With r2SCAN meta-GGA, we obtain for In5 Ir1 Pr1 (No. 123) a ΔE_f of -0.5 eV atom⁻¹.

With HSE06 hybrid DFT, we obtain for Ge1 P3 Zr2 (No. 115) (remark: doubtful: it includes the strain energy of another functional's geometry) a ΔE_f of -1.0 eV atom⁻¹.